spinel ZnFe₂O₄, T/K = 300; r²SCAN+U; Λ_median of heat-carrying phonons 170 nm; median velocity of the phonons responsible for heat conduction 3.6 km/s; median phonon lifetime (heat-carrying modes) 46 ps
LaCuMnSe3 (space group P21/m), at 300 K; DFT-r2SCAN; Λ_median of heat-carrying phonons 17 nm; median velocity of the phonons responsible for heat conduction 2.0 km/s; median phonon lifetime (heat-carrying modes) 8.0 ps
type-II clathrate Ge (space group Fd-3m), at 300 K; DFT-r2SCAN; Λ_median of heat-carrying phonons 710 nm; median velocity of the phonons responsible for heat conduction 2.9 km/s; median phonon lifetime (heat-carrying modes) 200 ps
HfGeO₄ (space group I4₁/amd), T/K = 300; DFT-r2SCAN; Λ_median of heat-carrying phonons 50 nm; median velocity of the phonons responsible for heat conduction 3.2 km/s; median phonon lifetime (heat-carrying modes) 14 ps